First-principles data

Hf-Cu compound HfCu2 in I4/mmm, No. 139 / PBEsol / cell volume 88.12 Å³ / number of formula units Z 2 / volume per atom 14.69 Å³
Ca-Ti-Ir-Al compound CaTiIr2Al in I-4m2, No. 119 / r2SCAN / cell volume (Z = 2) 186.2 Å³
SrGaTeO5 in C2/c, No. 15 / r2SCAN / cell volume 452.2 Å³ / number of formula units Z 4
rock-salt zinc monosulfide in Fm-3m, No. 225 / LDA / cell volume 122.3 Å³ / number of atoms in the cell 8
zinc rhodate (ZnRh2O4) in Fd-3m, No. 227 / r2SCAN / cell volume 618.8 Å³ / number of atoms in the cell 56
Pb2Cd2ZnSe5 in Cm / PBEsol / cell volume 594.0 Å³ / number of atoms in the cell 20
Er2TeSe in R3m, No. 160 / r²SCAN+rVV10 / cell volume (hexagonal axes) 301.1 Å³ / number of formula units Z 3
Ti2Se3 (titanium selenide) in R-3m, No. 166 / BEEF-vdW / cell volume (hexagonal axes) 326.9 Å³ / number of atoms in the cell 15